Computed values

According to r²SCAN+rVV10, the Ga2AsP(001) [zincblende (100)]/AlP(100) heterojunction, lattice match 2 (remark: not checked against measurements) has a valence offset (film less substrate) of 0.91 eV and a conduction offset (film less substrate) of 0.42 eV.
At the r²SCAN+rVV10 with HSE06 band edges level, the Te2SO7(010)/CdZnTe2(001) [zincblende (100)] heterojunction shows a valence offset (film less substrate) of -4.36 eV and a conduction offset (film less substrate) of -1.07 eV.
At the r²SCAN+rVV10 with HSE06 band edges level, the CaCl2(100)/BaO2(110) heterojunction shows a valence offset (film less substrate) of -2.56 eV and a conduction offset (film less substrate) of 0.623 eV.
At the r²SCAN+rVV10 with HSE06 band edges level, the NaYS2(0001)/trigonal La2O3(0001) heterojunction shows a valence offset (film less substrate) of 1.20 eV and a conduction offset (film less substrate) of -0.897 eV.